diamond (carbon), substitutional tin dopant complexed with a substitutional tin dopant | hybrid DFT (HSE06) (remark: Sn_C–Sn_C(+2) may not be converged) | binding energy (positive if they attract) (Sn_C(0) + Sn_C(0) + 2 h⁺ → Sn_C–Sn_C(+2)): -1.38 eV
zinc blende indium phosphide, substitutional selenium impurity at the phosphorus site complexed with a substitutional oxygen impurity at the phosphorus site | hybrid DFT (HSE06) (remark: the host may rearrange around O_P–Se_P(0)) | binding energy (positive if they attract) (O_P(0) + Se_P(+1) + e⁻ → O_P–Se_P(0)): 0.54 eV
HfO2 (Pca21), Sr on Hf's site next to a vacancy of O | hybrid DFT (HSE06) | binding energy (positive if they attract) (Fermi level at mid-gap): 1.95 eV | binding energy (positive if they attract) (between neutral defects): 7.19 eV
HfZrO4 (HZO) (No. 7), substitutional tantalum impurity at the hafnium site complexed with a substitutional gallium impurity at the hafnium site, an ordered alloy | hybrid DFT (HSE06) (remark: the host may rearrange around Ga_Hf–Ta_Hf(+2); the host may rearrange around Ga_Hf(+1)) | binding energy (positive if they attract) (Ga_Hf(+1) + Ta_Hf(+1) → Ga_Hf–Ta_Hf(+2)): 0.07 eV
2H-molybdenum disulfide (No. 194), molybdenum vacancy complexed with a substitutional nitrogen impurity at the sulfur site | DFT (r2SCAN) (remark: N_S–v_Mo(-1) can rearrange into a lower defect; N_S–v_Mo can rearrange into a lower defect) | binding energy (positive if they attract) (N_S(0) + v_Mo(-1) → N_S–v_Mo(-1)): 0.19 eV
4H-silicon carbide (No. 186), substitutional boron impurity at the carbon site complexed with a substitutional boron impurity at the carbon site | hybrid DFT (HSE06) | binding energy (positive if they attract) (Fermi level at the valence band's top): 0.84 eV | binding energy (positive if they attract) (Fermi level at mid-gap): -0.46 eV | binding energy (positive if they attract) (Fermi level at the conduction band's bottom): -0.47 eV | binding energy (positive if they attract) (between neutral defects): 1.01 eV
beta-Si3N4 (P63/m), Mg on Si's site next to interstitial H | DFT (r2SCAN) | binding energy (positive if they attract) (Mg_Si(-1) + H_i(+1) → Mg_Si–H_i(0)): 1.19 eV | binding energy (positive if they attract) (Mg_Si(-2) + H_i(+1) → Mg_Si–H_i(-1)): 1.86 eV | binding energy (positive if they attract) (Mg_Si(-2) + H_i(-1) → Mg_Si–H_i(-3)): -0.78 eV
hexagonal germanium dioxide, substitutional nitrogen impurity at the oxygen site complexed with a substitutional nitrogen impurity at the oxygen site | hybrid DFT (HSE06) | binding energy (positive if they attract) (N_O(0) + N_O(+1) → N_O–N_O(+1)): 2.91 eV | binding energy (positive if they attract) (N_O(0) + N_O(0) → N_O–N_O(0)): 1.20 eV | binding energy (positive if they attract) (N_O(-1) + N_O(-1) → N_O–N_O(-2)): -0.51 eV